First-principles data

Formula; Space group; Theory; Remark; Absorption threshold for vertical transitions at α = 1 μm⁻¹ [eV]; Calculated optical absorption onset relative to Eg [eV]; Absorption threshold for vertical transitions at α = 10 μm⁻¹ [eV]; Optical absorption coefficient for vertical transitions at a wavelength of 589 nm [per μm]; Ideal PCE at 0.5 μm absorber thickness (direct transitions only) [%]
orthorhombic VRe2O9; Cmc2_1; r2SCAN+U+rVV10 shifted to the HSE06 gap; -; 3.27; 0.00; 3.38; 0.00; 2.4
monoclinic Y2CrO6; C2/c; r2SCAN shifted to the HSE06 gap; -; 3.22; 0.07; 3.40; 0.00; 2.8
trigonal TlPdRhF6; P312; r2SCAN shifted to the HSE06 gap; -; 3.19; 0.00; 3.37; 0.00; 2.1
C6H12CuN2O4; P21/c; r2SCAN+rVV10 shifted to the HSE06 gap; -; 4.15; 0.03; 5.50; 0.00; 0.0
trigonal Fr2LiMnH6; P-3m1; r2SCAN shifted to the HSE06 gap; -; 2.93; 0.17; 5.58; 0.00; 3.1
KSr2SbCl8; P2/m; r2SCAN+rVV10 shifted to the HSE06 gap; -; 3.92; 0.00; 4.16; 0.00; 0.1
Rb2ReBr4F2; C2/m; r2SCAN+rVV10 shifted to the HSE06 gap; -; 2.88; 0.13; 3.36; 0.00; 3.0
GaAlS3; P21/m; r2SCAN+rVV10 shifted to the HSE06 gap; -; 3.40; 0.72; 4.31; 0.00; 1.4
trigonal ordered Rb1.5Na0.5BeF4; P-3m1; r2SCAN shifted to the HSE06 gap; -; 9.52; 0.45; 10.18; 0.00; 0.0
rhombohedral LiPF6; R-3; r2SCAN shifted to the HSE06 gap; -; 11.43; 0.64; 11.71; 0.00; 0.0
triclinic C12H10Dy2O16; P-1; r2SCAN+rVV10 shifted to the HSE06 gap; 4f levels left out; 4.72; 0.02; 4.80; 0.00; 0.0
orthorhombic KZn4(PO4)3; Pccn; r2SCAN shifted to the HSE06 gap; -; 6.52; 0.97; 7.14; 0.00; 0.0